1. tetragonal H4 I1 In1 Na2 O4 (space group P4/nmm): GGA-PBEsol V/N 14.3 Å3/atom
2. W impurity on the Ti site at the interface between C54-phase TiSi2(311) and Si(111), at a coverage of 1.3 × 10¹⁴ atoms cm⁻²: r²SCAN (remark: a nearly equal site gives another shift; an idealized interface; this method failed its lab check) electron Schottky barrier height 0.27 eV, Schottky barrier height to p-type material, φBp 0.51 eV
3. triclinic H1 O10 P3 Pr1 Rb1 (space group P-1): r²SCAN n-type DOS effective mass 0.55 m_0, conduction-band effective DOS at room temperature 1e+19 cm⁻³, energy separation between the two lowest conduction bands 0.31 eV, mh* 8.3 m_0, valence band DOS mass 6.5 m_0, valence-band effective DOS at room temperature 4.1e+20 cm⁻³
4. orthorhombic Ga1 La3 Se2 (space group Fddd): r2SCAN+rVV10 crystal density 6.09 g/cm^3, E_hull (compound itself excluded from the hull) 62 meV/atom, cohesive energy (E_coh) 5.23 eV atom⁻¹, D(EF) 0.41 per eV per atom
5. monoclinic Cu1 O8 P2 Ti1 (space group P21/m): HSE calculated VBM–CBM gap 4.08 eV
6. rhombohedral Co2 Cr1 O6 Os1 (space group R-3): r2SCAN+U V/N 10.3 Å3/atom
7. tetragonal Ag2 Be1 Se4 Sn1 (space group I-4), at 300 kelvin: r2SCAN+rVV10 κph 0.70 W/m·K, isotopically pure lattice thermal conductivity 0.71 W/m·K, lattice thermal conductivity including grain-boundary scattering (100 nm grains) 0.59 W/m·K, phononic thermal diffusivity 0.44 mm²/s, CV 1.59 MJ/(m³ K), heat-capacity-weighted phonon–phonon linewidth in per cent of frequency 4.6
8. orthorhombic Ca1 Fe5 O7 (space group Cmcm): r²SCAN Neel temperature 350 K, mean-field ordering temperature 570 K, Curie-Weiss temperature θCW -218 K, magnon bandwidth 106 meV, highest magnon speed 21 km/s, smallest spin wave velocity 15 km/s [experiment: Ca1 Fe5 O7 (phase not stated): Néel temperature = 373 K]
9. Cd2ZnS3 (space group Imm2): HSE calculated VBM–CBM gap 2.41 eV
10. orthorhombic Ga6 Hf3 Mn2 (space group Pmmn): r²SCAN heat of formation -0.46 eV atom⁻¹
11. orthorhombic Ba1 La3 Se4 (space group Cmmm): r2SCAN+rVV10 reflectance dip wavelength 460 nm, reflectivity at the dip 6 %
12. triclinic As1 In2 O5 (space group P-1): HSE calculated minimum direct band gap 3.14 eV, calculated SOC-corrected band gap 2.86 eV
13. orthorhombic La1 Mg2 N4 Ta1 (space group Pmn21), at 300 kelvin: r²SCAN cubic anharmonic force as a percentage of the harmonic force at classical thermal displacements 15, Γ_4ph as a percentage of Γ_total for heat-carrying phonons 3, percent of lattice heat conduction due to interband phonon tunneling 2
14. BaLaRhO4 (space group I4mm): HSE calculated VBM–CBM gap 1.55 eV
15. orthorhombic F4 Li1 Rh1 (space group Cmmm), +2.4% axial strain in the [010] direction: HSE lattice constant a 6.447 Å, cell length b 7.213 Å, c-axis length 3.031 Å, crystal density 4.379 g/cm^3, avg. NN distance rNN 1.970 Å, smallest first-neighbour distance of fluorine 1.955 Å
16. rhombohedral Bi2 Ge1 Se4 (space group R-3m), under 0.5 GPa: r2SCAN+rVV10 calculated VBM–CBM gap 0.60 eV
17. orthorhombic Ge2 Pt3 (space group Cmcm): r²SCAN heat of formation -0.43 eV atom⁻¹
18. tetragonal Hf2 Pd9 Ti1 (space group P4/mmm): r²SCAN magnetic moment per atom 0.02 μB per atom
19. Sr2AgPbCl8 (space group P-1): HSE calculated minimum direct band gap 1.59 eV, calculated SOC-corrected band gap 1.52 eV
20. triclinic cobalt manganite (space group P1): r2SCAN+U energy offset ΔE to the next same-spin valence band 0.02 eV
21. tetragonal In1 O6 Sr2 Ta1 (space group I4/m), hole carriers: HSE06+SOC thermoelectric power (TEP) at 900 K with doping of 1e+18 per cubic centimetre 893 uV/K, thermoelectric power (TEP) at 900 K with doping of 1e+19 per cubic centimetre 695 uV/K, thermoelectric power (TEP) at 900 K with doping of 1e+20 per cubic centimetre 496 uV/K, thermoelectric power (TEP) at 900 K with doping of 1e+21 per cubic centimetre 299 uV/K
22. MgZn2-type ZrTc2: r²SCAN crystal density 9.34 g/cm^3, E_hull (compound itself excluded from the hull) -47 meV/atom, cohesive energy (E_coh) 6.42 eV atom⁻¹, D(EF) 0.90 per eV per atom
23. perovskite gadolinium orthogallate, neutral V_{Ga} center, Ga-rich regime: r²SCAN defect formation energy without geometry optimisation 10.62 eV, net magnetic moment change Δμ 1 μ_B
24. 2H-CuInO2 (space group P63/mmc), In vacancy: r2SCAN with HSE06 band edges (remark: further charges may be stable) (3-/2-) charge transition level above the VBM 1.51 eV, (3-/2-) charge transition level below the CBM 0.17 eV
25. orthorhombic Ba2 N3 Pu1 (space group Cmcm): HSE calculated VBM–CBM gap 1.06 eV
26. cotunnite (lead(II) chloride) (space group Pnma): r2SCAN+rVV10 average electron effective mass 0.75 m_0
27. orthorhombic Cu1 Na1 Np1 Se3 (space group Cmcm): r²SCAN energy offset ΔE to the next same-spin valence band 0.00 eV
28. Ba2Ir0.267Sn0.733O4 (space group I4/mmm), random solid solution: HSE calculated VBM–CBM gap 1.25 eV
29. trigonal Cs2 Gd1 S4 Tm1 (space group P-3m1): r2SCAN+rVV10 (remark: 4f levels left out) energy above the convex hull 3 meV/atom, crystal density 5.26 g/cm^3, total magnetization excluding the 4f moments of thulium 0.00 μB per formula unit
30. tetragonal Cu1 N1 Sr2 Zn1 (space group P4/mmm): LDA electronic DOS in a window of about ±0.2 eV centered on the Fermi energy 0.675 states/eV per atom
31. hexagonal Sb3 Zn1 Zr5 (space group P63/mcm): r²SCAN (s11 + s12) at T = 0 K 3.66 1/TPa, s13(0 K) -0.91 1/TPa, s33(0 K) 4.67 1/TPa
32. orthorhombic B1 Ba1 F5 (space group Pmn21): r²SCAN largest component of the Pockels tensor 0.47 pm/V, (n³r)_max 1.48 pm/V, maximum electro-optic figure of merit n³r/ε (ε along the field) 0.24 pm/V